First-principles data

We ran r2SCAN meta-GGA on InCmS3 (space group Pmc21) and found that its volume is 23.4 Å³/atom. We ran r2SCAN meta-GGA on InAlSb2 (space group R3m) and found that its volume is 32.2 Å³/atom.